First-principles data

c-boron monoarsenide, at 300 K; DFT (r2SCAN); cubic anharmonic force as a percentage of the harmonic force at classical thermal displacements 11; four-phonon scattering as a percentage of all scattering of heat-carrying phonons 24; percentage contribution of tunneling to thermal conductivity 0.00
MoAl5 (space group P6322); r2SCAN + spin-orbit coupling (remark: The undoped crystal's own electrons and holes change the coefficient by 10 μV/K or more up to 10²¹ per cm³ at 300 K, up to 10²¹ at 600 K and up to 10²¹ at 900 K, and the second set's often at heavier doping and lower temperature too. Those values, of which some even have their sign reversed, hang on the overlap, and on giving electrons and holes the same relaxation time. HSE06 gives these bands no gap); Seebeck coefficient S (undoped, DOS scattering, 300 K) 8 μV/K; Seebeck coefficient S (undoped, DOS scattering, 600 K) 12 μV/K; Seebeck coefficient S (undoped, DOS scattering, 900 K) 14 μV/K
orthorhombic ordered Hf1.5Zr0.5Al (space group Fmm2); DFT (r2SCAN); electric field gradient (EFG) V_zz at zirconium nuclei 6.97 ×10²¹ V/m²; asymmetry parameter η of the Zr EFG tensor 0.14; Zr quadrupolar coupling constant C_Q (absolute value) 29.7 MHz; highest pure quadrupole resonance frequency of zirconium 8.87 MHz; electric field gradient (EFG) V_zz at aluminum nuclei 1.42 ×10²¹ V/m²; asymmetry parameter η of the Al EFG tensor 0.23
orthorhombic GaAm3O6 (space group Cmc2_1); DFT (r2SCAN); hull distance 0.0 meV per atom; atomisation energy per atom 5.63 eV atom⁻¹; mass per unit volume 10.19 g/cm^3; E_form (SOC) -2.995 eV atom⁻¹
tetragonal Ag6MgS4 (space group P4_2/nmc); DFT (r2SCAN); hull distance 49 meV per atom; atomisation energy per atom 3.15 eV atom⁻¹; mass per unit volume 5.60 g/cm^3
tetragonal Y4GeS3 (space group I4/mmm); DFT (r2SCAN); reflectivity at 450 nm 27 %; reflectivity at 550 nm 29 %; reflectivity at 633 nm 24 %; reflectivity at 650 nm 23 %
Al0.75In0.25Sb–In0.875Al0.125As0.875Sb0.125 heterointerface (substrate: InAs(001)); HSE06 + spin-orbit coupling; conduction band offset of In0.875Al0.125As0.875Sb0.125 with respect to Al0.75In0.25Sb -1.194 eV; valence band offset of Al0.75In0.25Sb with respect to In0.875Al0.125As0.875Sb0.125 0.346 eV; calculated energy gap of Al0.75In0.25Sb 1.226 eV; calculated energy gap of In0.875Al0.125As0.875Sb0.125 0.378 eV
orthorhombic BeZnS2 (space group Pmn2_1); DD-RSH-CAM; calculated bandgap 4.52 eV
tetragonal Ag2AuZn (space group I4/mmm); DFT (r2SCAN); Fermi-level DOS projected onto Ag 4d orbitals (per eV per Ag atom) 0.042; Fermi-level DOS projected onto Au 5d orbitals (per eV per Au atom) 0.068; Fermi-level DOS projected onto Zn 3d orbitals (per eV per Zn atom) 0.006
A15 Mo3Ge; DFT (r2SCAN); average Bader volume of Mo 14.9 Å3; average Bader volume of Ge 15.3 Å3
PdPt (space group I41/amd); DFT (r2SCAN); magnetic moment at the Pd site 0.40 Bohr magnetons; magnetic moment at the Pt site 0.56 Bohr magnetons
ZrNiAs (space group P63/mmc); DFT (r2SCAN); volume per atom 16.0 Å³ per atom
Cu2ZnGeTe4 (space group C2); DFT (r2SCAN); volume per atom 27.2 Å³ per atom
monoclinic K2CaNpTe4 (space group P2/m); r2SCAN+rVV10; volume per atom 35.9 Å³ per atom
Ga2Al2BP5 (space group R3m), +1% biaxial strain in the (10-10) plane; DFT (r2SCAN); wavenumber of the lowest-lying optical phonon at the Brillouin zone centre (negative if imaginary) 69.94 cm-1
monoclinic Ca2Zr3O8 (space group C2/m); DFT (r2SCAN); bulk modulus B 122 GPa
tetragonal SrZnPdGe2 (space group I-4m2); r2SCAN+SOC; volume per atom 19.7 Å³ per atom
A-site-ordered perovskite NaCu3Ru4O12; DFT (r2SCAN); bulk modulus B 237 GPa
orthorhombic PbBi2Fe2TiO9 (space group Cmm2); r2SCAN+U; 2p orbital population per O atom (occupied states) 5.0; DOS-weighted average of E − E_VBM over occupied O 2p states -2.76 eV
tetragonal Ag2MgSiTe4 (space group I-4); r2SCANh; low-frequency dielectric constant 9.2
Sb2S3(100)/IrP3(110) interface; r2SCAN+rVV10; work of separation 1.07 J/m²; shortest interfacial contact distance 2.10 Å; interfacial dipole shift 0.333 eV
Im-3m Ta(110) on Ima2 Ca2Ga2O5(110); r2SCAN+rVV10 with HSE06 band edges (remark: this method failed a lab check: a barrier's change between two metals on one substrate); Schottky barrier height for electrons 0.377 eV; Schottky barrier height for holes 3.63 eV
orthorhombic AgF2 (argentic fluoride) (space group Cmce), +1.5% biaxial strain in the (010) plane; rVV10; D(E) averaged from about 0.2 eV below to about 0.2 eV above E_F 0.611 states/eV per atom; strain-induced change in total energy 2.521 meV per atom; average of the two in-plane principal stresses (tension taken as positive) 1.945 GPa
MgHg2CdTe4 (space group I-42m), N on Te's site; hybrid DFT (HSE06); ε(−1/+1) − E_v 0.23 eV; E_c − ε(−1/+1) 0.89 eV
orthorhombic CaGe (space group Cmcm), +3% biaxial strain in the (001) plane; MACE-MPA-0 (machine-learned potential); wavenumber of the lowest-lying optical phonon at the Brillouin zone centre (negative if imaginary) 70.20 cm-1
Y2CoPt (space group Pmc21); DFT (r2SCAN); elastic constant C44 31.3 GPa; elastic constant C55 38.9 GPa; elastic constant C66 36.1 GPa
Ba2La4Sb3O2 (space group I4/mmm); r2SCAN+rVV10; D(E_F) 0.35 per eV per atom
InGa7As8 (space group F-43m); DFT (r2SCAN); F_vib(50 K) 32 meV per atom; F_vib(100 K) 28 meV per atom; F_vib(200 K) 10 meV per atom; F_vib(298 K) -20 meV per atom; F_vib(600 K) -152 meV per atom; F_vib(1000 K) -388 meV per atom
Ni3PtSi4 (space group P21/m); DFT (r2SCAN); relative volume increase due to zero-point motion 0.56 % of volume; equilibrium volume at 300 K 12.86 Å³ per atom; mass density at 300 K 7.80 g/cm^3; bulk modulus without zero-point or thermal effects 182 GPa; bulk modulus at 0 K 178 GPa; bulk modulus at 300 K 174 GPa
orthorhombic LiTaO3 (lithium metatantalate) (space group Pnma), point defect Li_i; DD-RSH-CAM; ε(0/+1) − E_v 5.43 eV; donor ionization energy (0/+1) 0.00 eV
tetragonal SrAu2Zn4 (space group P4_2/mnm); DFT (r2SCAN); absorption cross section per particle volume (C_abs/V) for a small sphere immersed in water, 400 to 700 nm 15 μm²/μm³; absorption cross section per particle volume (C_abs/V) for a small sphere immersed in water, 700 to 1350 nm 4.3 μm²/μm³
SrCaBiSbO6 (space group P222); DFT (r2SCAN); m_e* 0.54 m0